Calculated properties

DFT (r2SCAN) predicts that Sr3PdIrO6 (C2/c) has a mean spins with what they induce (Ir) of 1 μB. DFT (r2SCAN) gives HfRh<sub>4</sub> (I4/m) an electrons per atom (filled shells, Hf 5d) of 2.8, a band centre from the Fermi level (filled shells, Hf 5d) of -3.06 eV, an electrons per atom (filled shells, Rh 4d) of 8.2 and a band centre from the Fermi level (filled shells, Rh 4d) of -2.79 eV.